Computed values

Calculations on Co on Al's site in La4Al2O9 in P21/c (site 4e at 0.15 0.19 0.62, in the growth that favours it most) with r2SCAN with HSE06 band edges yield a formation energy E$_{f}$ of the defect with charge +2 for a Fermi level at the top of the valence band of -2.11 eV, a formation energy E$_{f}$ of the defect with charge +1 for a Fermi level at the top of the valence band of -1.58 eV, a formation energy E$_{f}$ of the defect with charge -1 for a Fermi level at the top of the valence band of 3.42 eV, a formation energy E$_{f}$ of the defect with charge -2 for a Fermi level at the top of the valence band of 8.25 eV and a formation energy E$_{f}$ of the defect with charge -3 for a Fermi level at the top of the valence band of 13.82 eV.